DFT results

compound  symmetry  functional  remark  result
GdBN2  R-3c  r²SCAN  -  shear modulus G 78 GPa; Young's modulus 203 GPa
Hf₃Sb₂ZnZr₃  P-62m  r²SCAN  -  unscreened free-electron (Drude) plasma energy 2.66 eV; lowest of the three principal unscreened plasma energies 1.58 eV; lowest bulk plasmon energy 17.36 eV; solar-weighted absorptance of an optically thick sample 48 %; light transmittance τv of a 10 nm layer 23 %; bandwidth of hyperbolic dispersion 0.00 eV
GeO₈SiSn₂  C2/m  AM05  -  harmonic mean of the directional hole effective masses 1.357 m₀
HoTiGe  P4/nmm  r²SCAN  4f moments left out  slope of ln(magnetic moment) vs. ln(volume) 0.37; B 95.2 GPa